Within r²SCAN, β-SrNH is found to have an average longitudinal optical (LO) phonon energy of 51 meV.

Within HSE06 + SOC, conduction-band electrons in CuMgInTe3 (Cm) is found to have a 300 K Seebeck coefficient when doped to 1e+18 carriers per cubic centimeter of -248 μV/K, a 300 K Seebeck coefficient when doped to 1e+19 carriers per cubic centimeter of -114 μV/K and a 300 K Seebeck coefficient when doped to 1e+20 carriers per cubic centimeter of -69 μV/K.

Within r2SCAN+DMFT at 600 K with a fixed double counting, La2Mn3IrSi4 (P-4m2) is found to have a DMFT magnetic-ion character of the band-edge states (lesser of the two edge values, 0 if there is no gap or a broad band defines it) of 0.00 % and a DMFT average long-lived local moment per Mn atom of 2.48 μB.

Within PBEsol, HgZn4S2Se3 (R3m) is found to have an electron effective mass m* of 0.09 m_0.